Calculated properties

Pb₂TmSbO₆ (space group R-3, #148) was studied in r2SCAN, where its C15 equals 13.8 GPa. orthorhombic WVHf (space group Imma) was studied in r2SCAN, where its bulk modulus B equals 195 GPa. WMo3 (space group Fm-3m) was studied in r2SCAN, where its superconducting critical temperature T<sub>c</sub> at μ* = 0.10 equals 0.53 K and its superconducting critical temperature T<sub>c</sub> at μ* = 0.16 equals 0.00 K. Within r2SCAN+U and HSE06, triclinic CaFeVP<sub>4</sub>O<sub>14</sub> (space group P1) (remark: signs depend on the cell's orientation) is found to have a piezoelectric strain constant d21 of 0.2 pC/N, a piezoelectric strain constant d22 of 1.2 pC/N, a piezoelectric strain constant d23 of 0.3 pC/N, a piezoelectric strain constant d24 of -4.4 pC/N, a piezoelectric strain constant d25 of -0.1 pC/N and a piezoelectric strain constant d26 of -3.0 pC/N. Within PET-MAD-S 1.6 (machine-learned potential), rhombohedral CuTa (space group R-3m) is found to have a shear modulus (VRH average) of 35.78 GPa, a Hill Young's modulus E<sub>H</sub> of 98.98 GPa, a relative energy E<sub>rel</sub> vs. the CsCl-type polymorph of 90.19 meV/atom, a Voigt-Reuss-Hill Poisson ratio ν<sub>VRH</sub> of 0.383, a longitudinal sound velocity v<sub>l</sub> (polycrystalline) of 3.764 km s⁻¹ and a polycrystalline shear wave velocity of 1.638 km s⁻¹. CaAg(CO3)2 (space group C2/c) was studied in r2SCAN, where its total magnetic moment per atom equals 0.00 μ_B/atom. Within r2SCAN, K2GeO2S (space group C2/m) is found to have a magnitude of C<sub>Q</sub>(S) of 26.9 MHz and a max. NQR freq. (S) of 13.6 MHz. Within Stillinger-Weber (force field), rhombohedral Cd<sub>6</sub>SeTe<sub>5</sub> (space group R3) (remark: without LO-TO splitting) is found to have a highest-frequency Γ mode without LO–TO splitting of 227 1/cm. The point defect Cr<sub>Zn</sub> in defect chalcopyrite Ga<sub>2</sub>ZnTe<sub>4</sub> (optimal growth conditions for forming the defect) was studied in r2SCAN+rVV10 with HSE06 band edges (remark: further charges may be stable), where its formation energy (E<sub>F</sub> = E<sub>g</sub>/2) equals 0.86 eV. Within r2SCAN, Hf5Sn3Se (space group P63/mcm) is found to have a Fermi-level DOS projected onto Hf 5d orbitals (per eV per Hf atom) of 0.50, a Fermi-level DOS projected onto Sn 5s orbitals (per eV per Sn atom) of 0.004, a Fermi-level DOS projected onto Sn 5p orbitals (per eV per Sn atom) of 0.055 and a Fermi-level DOS projected onto Se 4p orbitals (per eV per Se atom) of 0.039. Zr4Ta2Ga3C3 (space group C2/c) was studied in r2SCAN, where its Ta–C nearest-neighbor distance equals 2.16 angstrom, its Zr–C nearest-neighbor distance equals 2.31 angstrom and its first-neighbor distance r(Ga–Ga) equals 2.80 angstrom. Within r2SCAN+rVV10, P4/nmm ThOTe(001) on R-3m RbErS2(0001) is found to have a W<sub>sep</sub> of 0.319 J m⁻², a shortest nearest-neighbor distance across the interface of 3.73 angstrom and an interfacial dipole of 2.91 eV. Within r2SCAN, the (001) face of orthorhombic ScSbS<sub>3</sub> (space group Pnma) is found to have a surface energy σ of 0.10 J m⁻². The (010) face of monoclinic Ga<sub>2</sub>Si<sub>2</sub>O<sub>7</sub> (space group P2<sub>1</sub>/c) (film 9.4 angstroms in thickness) was studied in HSE06, where its E<sub>vac</sub> − E<sub>CBM</sub> equals 4.40 eV. Within PBEsol, Na2AlH5 (space group P4/mmm) (+3.6% biaxial strain in the (110) plane, other dimensions held) is found to have a strong optical absorption onset E<sub>onset</sub> at 10 μm⁻¹ of 4.383 eV, a reflectance at 589 nm of 9.756 %, an index of refraction n for 589 nm light of 1.908, an extinction coefficient at 589 nm of 0.001, an index of refraction n for 193 nm light of 2.050 and an extinction coefficient at 193 nm of 1.771. Within r2SCAN, cubic Ga<sub>2</sub>IrRh (space group Fm-3m) is found to have an Ir–Ga nearest-neighbor distance of 2.61 angstrom and a Rh–Ga nearest-neighbor distance of 2.61 angstrom. Within r2SCAN, CsK2PdF5 (space group P4/mbm) is found to have a constant-volume specific heat capacity at 298 K of 0.492 J/g·K. FeP3 (space group P-1) was studied in r2SCAN with spin–orbit coupling (remark: The undoped crystal's own electrons and holes change the coefficient by 10 μV/K or more up to 10¹⁸ per cm³ at 600 K and up to 10¹⁹ at 900 K, and the second set's often at heavier doping and lower temperature too. Those values, of which some even have their sign reversed, hang on the gap, and on giving electrons and holes the same relaxation time. r2SCAN usually makes a gap too narrow), where its conductivity-to-relaxation-time ratio (undoped, most conductive direction, 600 K) equals 0.0030 ×10¹⁸ per Ω m s, its conductivity-to-relaxation-time ratio (undoped, most conductive direction, 900 K) equals 0.081 ×10¹⁸ per Ω m s, its intrinsic conductivity per relaxation time σ/τ at 600 K along the second most conductive axis equals 0.0014 ×10¹⁸ per Ω m s, its intrinsic conductivity per relaxation time σ/τ at 900 K along the second most conductive axis equals 0.039 ×10¹⁸ per Ω m s, its undoped σ/τ along the least conducting axis at 600 K equals 0.00076 ×10¹⁸ per Ω m s and its undoped σ/τ along the least conducting axis at 900 K equals 0.023 ×10¹⁸ per Ω m s. monoclinic Sn<sub>5</sub>Ge<sub>4</sub>C<sub>3</sub> (space group Cm) was studied in PBEsol, where its frequency of the lowest Γ-point optical mode (negative values denote imaginary frequencies) equals 25.85 1/cm. Within MACE-MPA-0 (machine-learned potential), BaSrHf3Se8 (space group Cm) is found to have a frequency of the lowest Γ-point optical mode (negative values denote imaginary frequencies) of 41.69 1/cm. tetragonal Pd<sub>9</sub>TiSb<sub>2</sub> (space group P4/mmm) was studied in r2SCAN, where its principal EFG component V<sub>zz</sub> at the Ti site equals 0.48 ×10²¹ V/m², its asymmetry parameter η of the Ti EFG tensor equals 0.00, its magnitude of C<sub>Q</sub>(Ti) equals 2.87 MHz, its max. NQR freq. (Ti) equals 0.616 MHz, its principal EFG component V<sub>zz</sub> at the Sb site equals 2.06 ×10²¹ V/m² and its asymmetry parameter η of the Sb EFG tensor equals 0.00. Within r2SCAN, rhombohedral Al<sub>4</sub>PtRu<sub>3</sub> (space group R-3m) is found to have an a-axis lattice constant of 4.228 angstrom and a cell parameter along the c axis of 20.74 angstrom. Within r2SCAN, tetragonal BiIn<sub>7</sub> (space group I4/mmm) is found to have a mean net atomic charge of In from Bader analysis of 0.04 e and a mean net atomic charge of Bi from Bader analysis of -0.25 e. Within a hydrogen-like model (on r2SCAN's band mass), the point defect Mg<sub>i</sub> in orthorhombic Zr<sub>3</sub>N<sub>4</sub> (space group Pnma) (remark: a hydrogen-like estimate) is found to have a deepest defect level measured from the nearest band edge of 0.03 eV.